DFT results

Calculations on triclinic IBr3 in P-1 with HSE06+D3 yield a unit cell volume of 308.6 Å³ and a number of atoms in the cell of 8. Calculations on Yb2Fe2O7 in Fd-3m with r2SCAN+U yield a unit cell volume of 978.6 Å³ and a number of formula units Z of 8. With HSE06, we obtain for Ru2NiCu2Al5 in Cm a volume of the conventional unit cell of 286.4 Å³, a number of atoms in the cell of 20 and a volume per atom of 14.32 Å³. Calculations on orthorhombic Sr2InAlO5 in Ima2 with r2SCAN yield a volume of the unit cell (36 atoms) of 510.5 Å³. With rVV10, we obtain for rhombohedral Lu2CCl2 in R-3m a unit-cell volume (hexagonal axes, Z = 3) of 306.9 Å³. With r2SCAN+U+rVV10, we obtain for tetragonal iron(II) tantalate in P42/mnm a volume of the conventional unit cell of 207.7 Å³, a number of atoms in the cell of 18 and a volume per atom of 11.54 Å³. Calculations on orthorhombic Ca2IrRhN2 in Pmmm with rMS-RPBEl yield a unit cell volume of 101.6 Å³, a number of formula units Z of 1 and a volume per atom of 16.93 Å³. With r2SCAN, we obtain for hexagonal Rh2BiTe in P-6m2 a cell volume of 81.88 Å³ and a number of atoms in the cell of 4.